lithium nickel oxide Li2Ni5O6 (No. 166)
functional: r²SCAN+U+rVV10
remark: the magnetic order is undecided
total magnetic moment per formula unit: 0.00 μ_B